| compound | symmetry | method | result |
|---|---|---|---|
| In1 Ni2 Y2 | Immm, no. 71 | PET-OMat-S (machine-learned potential) | unit cell volume (Z = 2) 202.1 Å³ |
| WZrS3Se | P3m1 | r2SCAN+D3(BJ) | unit cell volume 124.1 Å³; number of atoms in the cell 6 |
| Ga1 P1 | - | PET-OMat-S (machine-learned potential) | unit cell volume 166.9 Å³; number of atoms in the cell 8; volume per atom 20.87 Å³ |
| Co1 Ni1 Si2 | P2_1, no. 4 | DFT-PBEsol | unit cell volume 86.29 Å³; number of atoms in the cell 8; volume per atom 10.79 Å³ |
| Al2 Co1 Cu1 | Cmmm, no. 65 | DFT (LDA) | unit cell volume (Z = 6) 327.6 Å³; volume per atom 13.65 Å³ |
| Ca3SiO | Imma | MACE-MPA-0+D3(BJ) (machine-learned potential) | unit cell volume 414.9 Å³; number of formula units Z 4 |
| Ca2 Ge2 P2 Pd1 Rh3 | C2, no. 5 | DFT-PBEsol | unit cell volume 334.7 Å³; number of atoms in the cell 20 |
| Hf1 Ta1 | Pm-3m, no. 221 | DFT-r2SCAN | unit cell volume (Z = 1) 39.67 Å³ |
| Bi1 La1 Rb2 S4 | P2/m, no. 10 | DFT-HSE06 | unit cell volume 237.9 Å³; number of atoms in the cell 8 |
| rock salt PbSe | - | CHGNet 0.3.0 (machine-learned potential) | unit cell volume 240.4 Å³; number of formula units Z 4 |
| Cu2 O2 Sr1 | I4_1/amd, no. 141 | r2SCAN+rVV10 | unit cell volume (Z = 4) 287.0 Å³; volume per atom 14.35 Å³ |
| C1 N2 Ti2 V1 | I4/mmm, no. 139 | PET-OMat-S (machine-learned potential) | unit cell volume 113.8 Å³; number of atoms in the cell 12 |
| WC-type ZrSe | - | DFT-r2SCAN | unit cell volume (2 atoms) 40.25 Å³ |
| Ag2 Mn1 O6 Te1 | R3, no. 146 | DFT-r2SCAN | unit cell volume (hexagonal axes) 381.0 Å³; number of atoms in the cell 30 |
| AgGaO2 | I-42d | DFT-PBEsol | unit cell volume 214.2 Å³; number of atoms in the cell 16 |
| Mo16 Ni31 Sn1 | Fmm2, no. 42 | DFT-r2SCAN | unit cell volume (Z = 4) 2348 Å³ |
| CrCo | Pnma | mBEEF | unit cell volume (Z = 4) 82.58 Å³ |
| C6 Ti5 V1 | C2/m, no. 12 | DFT-r2SCAN | unit cell volume 237.6 Å³; number of atoms in the cell 24; volume per atom 9.900 Å³ |
| Hf3SnO8 | Immm | r2SCAN+D3(BJ) | unit cell volume (24 atoms) 297.5 Å³ |
| Al1 Sb1 | - | revPBE | unit cell volume 245.7 Å³; number of formula units Z 4; volume per atom 30.71 Å³ |
| Cu1 Hf2 In1 | P4/mmm, no. 123 | PET-OMat-S (machine-learned potential) | unit cell volume (Z = 1) 76.78 Å³ |
| C1 Ni2 | Pnnm, no. 58 | DFT-PBEsol | unit cell volume (Z = 2) 55.22 Å³ |
| Rh3In3Sn | P21/m | DFT-r2SCAN | unit cell volume 256.9 Å³; number of formula units Z 2; volume per atom 18.35 Å³ |
| Lu1 Ru2 Si2 | I4/mmm, no. 139 | DFT-r2SCAN | unit cell volume 161.4 Å³; number of formula units Z 2 |
| Al1 B6 Mn5 | Pmmm, no. 47 | DFT-r2SCAN | unit cell volume (Z = 2) 211.7 Å³ |
| InAlO3 | R3m | DFT-PBEsol | unit cell volume (hexagonal axes, Z = 3) 156.4 Å³ |
| Pb3SnSe4 | P4/mmm | GFN1-xTB (tight binding) | unit cell volume (8 atoms) 200.0 Å³; volume per atom 25.00 Å³ |
| Sb2 Sr1 Zn1 | Pnma, no. 62 | DFT-r2SCAN | unit cell volume (16 atoms) 450.6 Å³; volume per atom 28.16 Å³ |
| Ag1 I1 In2 S3 | Cm, no. 8 | DFT-PBEsol | unit cell volume (Z = 2) 381.0 Å³; volume per atom 27.21 Å³ |
| Pb7 S4 Se4 Sn1 | Cmmm, no. 65 | DFT-PBE | unit cell volume (Z = 2) 907.7 Å³ |
| Cs2 Hg3 Li2 S5 | Cm, no. 8 | DFT-r2SCAN | unit cell volume 643.0 Å³; number of atoms in the cell 24 |
| Au2 O3 | Fdd2, no. 43 | DFT-r2SCAN | unit cell volume (Z = 8) 531.2 Å³ |